Q: What does r2SCAN meta-GGA give for monoclinic KHgBC4N4 (space group P21/c)?
A: The energy above the convex hull is 433 meV atom⁻¹, the atomisation energy per atom is 5.15 eV per atom, the density is 2.78 g/cm^3 and the spin-orbit-corrected formation energy per atom is 0.040 eV per atom.